Calculated properties

DFT (r2SCAN) predicts that SrRh2InGe (space group P4/nmm) has an electrons per atom (filled shells, Ge 4s) of 1.5, a band centre from the Fermi level (filled shells, Ge 4s) of -9.31 eV, an electrons per atom (filled shells, Ge 4p) of 2.9 and a band centre from the Fermi level (filled shells, Ge 4p) of -3.53 eV.
DFT (r2SCAN) gives Y2GeTaN5 (space group Cmc2_1) a theoretical band gap of 0.62 eV.
DFT (r2SCAN) predicts that Y2NiIr3 (space group R-3m) has a nearest neighbours (Ni–Ir) of 2.58 Å and a nearest neighbours (Y–Ir) of 2.99 Å.
r2SCAN+rVV10 predicts that InSn2Se4 (space group I-42d) (calculated at 300 K) (remark: metallic, and in good metals electrons carry most of the heat; the lattice part leaves out scattering by electrons, so may be too high) has a lattice thermal conductivity within one 100 nm grain (a) of 0.57 W/(m K), a lattice thermal conductivity within one 100 nm grain (b) of 0.57 W/(m K) and a lattice thermal conductivity within one 100 nm grain (c) of 0.53 W/(m K).
MACE-MPA-0 (machine-learned potential) gives Zr4Ta4ZnAu3 (space group I4mm) an elastic constant C44 of 56.14 GPa, a Poisson's ratio (Hill average) of 0.357, a longitudinal speed of sound in a polycrystal of 3.986 km/s, a transverse speed of sound in a polycrystal of 1.882 km/s and an elastic Debye temperature of 235.2 K.
hybrid DFT (HSE06) predicts that a random alloy of Ge0.633Sn0.367 (space group Fd-3m) has a theoretical band gap of 0.00 eV.
r2SCAN+rVV10 predicts that BaGa2SiSe6 (space group P1) has a shear modulus of 17 GPa and a Young's modulus of 45 GPa.
DFT (r2SCAN) predicts that Ga3Al2P2Sb3 (space group I-4m2) has a theoretical band gap of 0.56 eV.
r2SCAN+rVV10 gives CsAcS2 (space group R-3m) a bulk modulus of 38 GPa.
hybrid DFT (HSE06) predicts that Zn3SnS2Se2 (space group Cmmm) has a lowest optical phonon at the zone centre (negative if imaginary) of -114.5 cm⁻¹.
DFT (r2SCAN) gives LaPtZn (space group P-62m) a colour CIELAB (L*) of 80, a colour CIELAB (a*) of -6, a colour CIELAB (b*) of 18 and a colour CIELAB (C*) of 19.
DFT (PBEsol) gives the (11-20) facet of Na4AgCl5 (space group R-3m) (5.9 Å thick film) a surface electron affinity of 2.42 eV.